Calculated properties

Compound	Symmetry	System	Theory	Remark	Defect formation energy at mid-gap [eV]
CuPt-ordered InGaP2	-	O_P, 3a site (0, 0, 0.62), most favorable growth conditions for the defect	r2SCAN with HSE06 band edges	-	1.08
monoclinic SrMgB2O5	P21/c	O_i, growth conditions most conducive to defect formation	r2SCAN with HSE06 band edges	further charges may be stable	1.08
SrSeO3	P21/m	F on O's site, site 2e at 0.83 0.25 0.89, in the growth that favours it most	r2SCAN with HSE06 band edges	-	1.57
RbTmP4O12	P21/c	Rb vacancy, in the growth that favours it most	r2SCAN with HSE06 band edges	further charges may be stable	-0.80
orthorhombic Ca4(CN2)N2	Pnma	Na_Ca, Wyckoff 4c, x = 0.38, y = 0.25, z = 0.88, in the chemical potential limit that most favors the defect	r2SCAN with HSE06 band edges	further charges may be stable	0.87
tetragonal Ba4In2Te2Se5	P4/mbm	Te_Se, 8k site at (0.34, 0.84, 0.2), growth conditions most favorable to the defect	r2SCAN+rVV10 with HSE06 band edges	further charges may be stable	0.30
orthorhombic CdZnO2	Pna21	Va_O, 4a site (0.06, 0.61, 0.36), most favorable growth conditions for the defect	r2SCAN with HSE06 band edges	further charges may be stable	-0.23
hexagonal Na6MgS4	P63mc	Pm_Na, Wyckoff 6c, x = 0.47, y = 0.53, z = 0.33, in the chemical potential limit that most favors the defect	r2SCAN with HSE06 band edges	further charges may be stable	-0.60
CaAl2SiO6	Cc	La on Ca's site, in the growth that favours it most	r2SCAN with HSE06 band edges	-	-0.42
TlLaGeSe4	Pbca	La on Tl's site, in the growth that favours it most	r2SCAN+rVV10 with HSE06 band edges	further charges may be stable	1.44
tetragonal MgHgCd2Se4	I-42m	Va_Se, growth conditions most conducive to defect formation	r2SCAN+rVV10 with HSE06 band edges	further charges may be stable	1.88
cubic Ga4As3P	P-43m	P_Ga, growth conditions most conducive to defect formation	r2SCAN with HSE06 band edges	-	2.12
andalusite (Al2SiO5)	-	B_Si, growth conditions most conducive to defect formation	r2SCAN with HSE06 band edges	-	0.33
orthorhombic AgBi2InS5	Cmc21	Va_In, growth conditions most conducive to defect formation	r2SCAN with HSE06 band edges	-	0.09
cotunnite-type CaH2	Pnma	Sr_Ca, growth conditions most conducive to defect formation	r2SCAN with HSE06 band edges	-	0.16
hexagonal BaAgAs	P63/mmc	La_Ba, growth conditions most conducive to defect formation	r2SCAN+rVV10 with HSE06 band edges	-	0.93